Calculated properties

r²SCAN gives gallium chromium sulfide (Ga2Cr11S16) [C2/m] (remark: the magnetic order is undecided) a total spin moment of 0.00 μB/formula unit. r²SCAN gives calcium tin selenide (Ca2SnSe3) [P-3m1] a total spin moment of 0.00 μB/formula unit. M05-2X predicts that NdCN2F [Cmcm] (remark: another spin order may be lower) has a total spin moment of 3.0 μB/formula unit. r²SCAN predicts that TmAl3 [Pm-3m] (remark: other calculations of this phase find no net moment) has a total spin moment of 1.51 μB/formula unit. r2SCAN+rVV10 gives zinc beryllium telluride (ZnBe3Te4) [P-43m] a total spin moment of 0.00 μB/formula unit. PBEsol gives Co7Cu [C2/m] (remark: another spin order may be lower) a total spin moment of 11.36 μB/formula unit. rev-vdW-DF2 gives Co3Ni [Pmmn] a total spin moment of 5.40 μB/formula unit. r2SCAN+rVV10 gives magnesium hafnium selenide (MgHfSe3) [R-3] a total spin moment of 0.00 μB/formula unit. r²SCAN gives Zr4VCr3Ge4 [C2/m] (remark: doubtful; another spin order may be lower) a total spin moment of 0.66 μB/formula unit. mBJ predicts that CuGeF4 [C2/c] (remark: another spin order may be lower) has a total spin moment of 1.00 μB/formula unit. r2SCAN+U gives Lu4Cu4Mn3FeSc4O20 [P1] a total spin moment of 0.00 μB/formula unit. r2SCAN+rVV10 predicts that lithium bismuth sulfide (LiBiS2) [R-3m] has a total spin moment of 0.00 μB/formula unit. r²SCAN predicts that ZnTeO3 [P21/c] has a total spin moment of 0.00 μB/formula unit. r²SCAN gives Mn4Fe2P3 [Amm2] a total spin moment of 11.50 μB/formula unit. SCAN+rVV10 gives lead iron tantalum oxide (Pb2FeTaO6) [Pmm2] (remark: not the ground state) a total spin moment of 4.99 μB/formula unit. r2SCAN+rVV10 predicts that calcium nickel oxide (CaNi4O6) [Cmcm] has a total spin moment of 0.00 μB/formula unit. r2SCAN+D4 predicts that LiGaC4N4 [P-43m] has a total spin moment of 0.00 μB/formula unit. r2SCAN+rVV10 predicts that HfGe2O6 [P-31m] has a total spin moment of 0.00 μB/formula unit. r2SCANh gives ZnSiAsP [I2_12_12_1] a total spin moment of 0.00 μB/formula unit. r²SCAN predicts that Hf4Cr3Ag2Si3O24 [R32] has a total spin moment of 0.00 μB/formula unit. AM05 gives mullite-type Mn2BiO5 (remark: in its own antiferromagnetic order) a total spin moment of 0.00 μB/formula unit. r2SCAN+U predicts that gallium vanadium oxide (Ga2VO4) [Imma] has a total spin moment of 0.00 μB/formula unit. r²SCAN gives SrCl2 [Pnnm] a total spin moment of 0.00 μB/formula unit. r²SCAN gives NbZrSrBaO6 [P4mm] a total spin moment of 0.00 μB/formula unit. optPBE-vdW predicts that CuFeZn2Na4F12 [Cm] (remark: another spin order may be lower) has a total spin moment of 4.45 μB/formula unit. r2SCAN+rVV10 predicts that Ni23Ge6Se4 [Amm2] has a total spin moment of 0.10 μB/formula unit. r²SCAN gives cobalt vanadium sulfide (CoV2S4) [C2/m] a total spin moment of 1.00 μB/formula unit. LAK predicts that BaYFe2O5 [P4/mmm] (remark: not the ground state) has a total spin moment of 9.0 μB/formula unit. PBE+U predicts that YSe2VO8 [Aem2] has a total spin moment of 0.00 μB/formula unit. r²SCAN gives hafnium zirconium indium boride (Hf2ZrInB4) [P3m1] a total spin moment of 0.00 μB/formula unit. PBE gives europium magnesium sulfide (EuMgS2) [R-3m] a total spin moment of 7.0 μB/formula unit. r²SCAN gives sodalite-type Al3Li4Si3O12Cl a total spin moment of 0.00 μB/formula unit.